{"formula": "MgNi₂Al intermetallic", "sg": "P4/mmm, No. 123", "case": "+2.25% uniaxial strain along [110], other dimensions held", "xc": "WC", "density of states within about 0.2 eV of the Fermi level [states/eV per atom]": 0.545, "mean Fermi velocity [10⁵ m/s]": 4.928}
{"formula": "BaIn₆Sn₂ intermetallic", "sg": "P4/mmm, No. 123", "xc": "r²SCAN", "remark": "metallic, and in good metals electrons carry most of the heat", "bulk over shear modulus": 7.30, "longitudinal sound speed [km/s]": 2.58, "transverse sound speed [km/s]": 0.88, "mean sound speed [km/s]": 1.00, "Debye temperature [K]": 96, "minimum lattice thermal conductivity [W/(m K)]": 0.25}
{"formula": "ordered Ba₀.₀₆₂₅Sr₀.₁₈₇₅Ca₀.₇₅", "sg": "P4/mmm, No. 123", "xc": "r²SCAN", "nearest neighbours (Ca–Ca) [Å]": 4.02, "nearest neighbours (Sr–Ca) [Å]": 4.02, "nearest neighbours (Ba–Ca) [Å]": 4.05}
{"formula": "rhombohedral Al₂O₃(11-23)/CdP₂(100) stack", "xc": "r2SCAN+rVV10 with HSE06 band edges", "valence offset (film less substrate) [eV]": -3.03, "conduction offset (film less substrate) [eV]": 3.04}
{"formula": "strontium tungsten oxide Sr₃W₂O₉", "sg": "R-3c, No. 167", "case": "electron carriers", "xc": "r2SCAN with spin–orbit coupling", "remark": "The electrons are so heavy that they may hop rather than move in bands, which the calculation assumes", "Seebeck coefficient at 300 K (doping 1e+18 per cm³) [μV/K]": -754, "Seebeck coefficient at 300 K (doping 1e+19 per cm³) [μV/K]": -555, "Seebeck coefficient at 300 K (doping 1e+20 per cm³) [μV/K]": -356, "Seebeck coefficient at 300 K (doping 1e+21 per cm³) [μV/K]": -155}
{"formula": "CoSbS₃", "sg": "Pnma, No. 62", "case": "antimony vacancy defect (Vac_Sb), in the growth that favours it most", "xc": "r2SCAN with HSE06 band edges", "remark": "further charges may be stable", "formation energy with Fermi level in mid gap [eV]": 0.89}
{"formula": "Co₃Ir₅ intermetallic", "sg": "Cmmm, No. 65", "xc": "r²SCAN", "log moment slope with log volume": 1.31, "hydrostatic bulk modulus [GPa]": 279}
{"formula": "TaFeNi2", "sg": "P4/mmm", "xc": "r2SCAN with spin–orbit coupling", "orbital moments (spins along c, Ta) [μB]": -0.038, "orbital moments (spins along c, Fe) [μB]": 0.060, "orbital moments (spins along c, Ni) [μB]": 0.005, "orbital moments (spins along a, Ta) [μB]": -0.026, "orbital moments (spins along a, Ni) [μB]": 0.007}